First-principles data

optB86b-vdW gives the neutral point defect V(Al) (next to 4 Co, 3 Cu and 1 Ru) in RuCo₂CuAl₄ [R3̄m] (32 atoms per supercell) a N(E) within ~0.4 eV of E_F of 0.529 states/eV per atom.

MS1 gives Sc₆Bi₂SbTe₃ [C2/m] (-1.5% biaxial strain parallel to (001)) a N(E) within ~0.4 eV of E_F of 0.521 states/eV per atom.

HSE06 hybrid DFT gives In6N2PAs3 [P3m1] a N(E) within ~0.4 eV of E_F of 0.064 states/eV per atom.

rVV10 predicts that Ru₄CoNi₅ [P2/m] has a N(E) within ~0.4 eV of E_F of 1.395 states/eV per atom, a spin polarization ratio near the Fermi energy of -28.23 % and a max. atomic spin moment m_s of 1.728 μ_B.

HSE06 hybrid DFT predicts that the point defect Zr(Ta) (next to 8 Ta) in Ta₇Mo₅ [Cmmm] (1/14 substitution) has a N(E) within ~0.4 eV of E_F of 0.710 states/eV per atom.

r2SCAN meta-GGA gives the point defect Al(Ga) (site 2 of 3) in Sr₂Pt₃AuGa₄ [C222] (1/12 substitution) a N(E) within ~0.4 eV of E_F of 0.470 states/eV per atom.

LDA (VWN) predicts that Fe₅CoAl₂ [Pbam] (in the Fe₅CoGa₂ lattice) has a N(E) within ~0.4 eV of E_F of 0.905 states/eV per atom, a spin polarization ratio near the Fermi energy of -49.49 % and a max. atomic spin moment m_s of 2.374 μ_B.

r2SCAN meta-GGA gives Sc₈SnSi₃N₂ [Amm2] a N(E) within ~0.4 eV of E_F of 0.645 states/eV per atom.

AM05 predicts that CV₂ [P3̄m1] (remark: doubtful: the average over energy may be far from the value at the Fermi level itself, and can even change the other way) has a N(E) within ~0.4 eV of E_F of 0.621 states/eV per atom.

HSE06 hybrid DFT gives Co₃Ag₂Cu₃ [Cm] (remark: doubtful: the cells may be in different spin or electronic states, so their differences needn't come from the stated change) a N(E) within ~0.4 eV of E_F of 0.289 states/eV per atom, a spin polarization ratio near the Fermi energy of -25.52 % and a max. atomic spin moment m_s of 2.338 μ_B.

GFN1-xTB (tight binding) gives SiGe₈C₇ [P3m1] a N(E) within ~0.4 eV of E_F of 0.291 states/eV per atom.

r2SCAN+SOC predicts that the point defect Te(S) in Pd₃Sn₂S₂ [I2₁3] (1/8 substitution) has a N(E) within ~0.4 eV of E_F of 0.319 states/eV per atom.

HSE06 hybrid DFT predicts that Pt₈Co₂ZnHg [I4/mmm] has a N(E) within ~0.4 eV of E_F of 0.371 states/eV per atom, a spin polarization ratio near the Fermi energy of -5.38 % and a max. atomic spin moment m_s of 2.464 μ_B.

r2SCAN meta-GGA predicts that HfZr2VN4 [Cm] has a N(E) within ~0.4 eV of E_F of 0.270 states/eV per atom and a max. atomic spin moment m_s of 1.865 μ_B.

LAK gives the point defect P(As) in Ca₂ZnNAs [P4/mmm] (doped with 25% phosphorus) a N(E) within ~0.4 eV of E_F of 0.072 states/eV per atom.

BEEF-vdW gives MgIrPtZn [F-43m] a N(E) within ~0.4 eV of E_F of 0.315 states/eV per atom.

r2SCAN+D3(BJ) gives HfVSn₂S₈ [P3m1] (ferromagnetic) a N(E) within ~0.4 eV of E_F of 0.232 states/eV per atom, a spin polarization ratio near the Fermi energy of 84.94 % and a max. atomic spin moment m_s of 1.464 μ_B.

r2SCAN+rVV10 predicts that the point defect Li(Ag) (next to 4 Ag, 5 Al and 4 Cu) in Ag₃CuAl₃ [I4mm] (1/15 substitution) has a N(E) within ~0.4 eV of E_F of 0.251 states/eV per atom.

GGA-PBEsol predicts that γ-Cu₉In₄ has a N(E) within ~0.4 eV of E_F of 0.192 states/eV per atom.

HSE06 hybrid DFT gives the point defect Pd(Pt) in PtAu₃ [P6̄m2] (1/9 substitution) (remark: doubtful) a N(E) within ~0.4 eV of E_F of 0.348 states/eV per atom.

GGA-PBEsol gives Fe₂Ru₉Cu [P4/mmm] (in the Fe₂Ni₉Cu lattice) a N(E) within ~0.4 eV of E_F of 0.891 states/eV per atom.

r2SCAN meta-GGA gives the point defect Al(B) (site 1 of 3) in Nb₂B₃ [C2/c] (1/30 substitution) a N(E) within ~0.4 eV of E_F of 0.279 states/eV per atom.

HSE06 hybrid DFT gives the neutral point defect Cu(Zn) in Cu₇Zn [Fm3̄m] (32 atoms per supercell) a N(E) within ~0.4 eV of E_F of 0.222 states/eV per atom.

OFR2 predicts that As substituting for Ge (site 1 of 2) in Y8AuGe5 [I-4] (1 in 10) has a N(E) within ~0.4 eV of E_F of 0.546 states/eV per atom.